Simulation summary

## tetragonal ReK3ClF6 (P4/mbm)
r2SCAN meta-GGA results
avg. Bader vol. (K): 20.1 Å^3
avg. Bader vol. (Re): 11.7 Å^3
avg. Bader vol. (Cl): 33.3 Å^3
avg. Bader vol. (F): 15.9 Å^3

## rhombohedral Pr2H4S (R-3m)
r2SCAN meta-GGA results
avg. Bader vol. (Pr): 18.6 Å^3
avg. Bader vol. (H): 8.6 Å^3
avg. Bader vol. (S): 26.3 Å^3

## tetragonal PdLaGe3 (I4mm)
r2SCAN meta-GGA results
avg. Bader vol. (La): 22.4 Å^3
avg. Bader vol. (Pd): 20.4 Å^3
avg. Bader vol. (Ge): 19.6 Å^3

## titanite-type CaGe2O5 (C2/c)
r2SCAN meta-GGA results
avg. Bader vol. (Ca): 11.6 Å^3
avg. Bader vol. (Ge): 6.8 Å^3
avg. Bader vol. (O): 13.2 Å^3

## orthorhombic In2AgCu (Imm2)
r2SCAN meta-GGA results
avg. Bader vol. (Cu): 14.8 Å^3
avg. Bader vol. (Ag): 20.9 Å^3
avg. Bader vol. (In): 21.5 Å^3

## orthorhombic GaNaOSe (Pmc2_1)
r2SCAN meta-GGA results
avg. Bader vol. (Na): 9.7 Å^3
avg. Bader vol. (Ga): 11.6 Å^3
avg. Bader vol. (O): 18.1 Å^3
avg. Bader vol. (Se): 40.0 Å^3

## rhombohedral SnMnTl2Cl6 (R-3)
r2SCAN+U+rVV10 results
avg. Bader vol. (Tl): 32.6 Å^3
avg. Bader vol. (Mn): 11.1 Å^3
avg. Bader vol. (Sn): 21.4 Å^3
avg. Bader vol. (Cl): 30.2 Å^3

## tetragonal Sn2ZnPdBa (I-4m2)
r2SCAN meta-GGA results
avg. Bader vol. (Ba): 27.3 Å^3
avg. Bader vol. (Pd): 24.2 Å^3
avg. Bader vol. (Zn): 18.6 Å^3
avg. Bader vol. (Sn): 28.2 Å^3

## triclinic C14H14N2O3 (P-1)
r2SCAN+rVV10 results
avg. Bader vol. (C): 8.9 Å^3
avg. Bader vol. (H): 6.0 Å^3
avg. Bader vol. (O): 16.1 Å^3
avg. Bader vol. (N): 12.6 Å^3

## C4H4N2NiO10V4 (Cmcm)
r2SCAN+rVV10 results
avg. Bader vol. (Ni): 8.2 Å^3
avg. Bader vol. (V): 7.6 Å^3
avg. Bader vol. (C): 9.6 Å^3
avg. Bader vol. (O): 15.2 Å^3
avg. Bader vol. (N): 12.4 Å^3
avg. Bader vol. (H): 5.1 Å^3

## rhombohedral CaB9N (R-3m)
r2SCAN meta-GGA results
avg. Bader vol. (Ca): 11.3 Å^3
avg. Bader vol. (B): 7.4 Å^3
avg. Bader vol. (N): 12.5 Å^3

## cubic Ta4Cu3AgO12 (Im-3)
r2SCAN meta-GGA results
avg. Bader vol. (Ag): 15.4 Å^3
avg. Bader vol. (Cu): 11.1 Å^3
avg. Bader vol. (Ta): 9.1 Å^3
avg. Bader vol. (O): 11.4 Å^3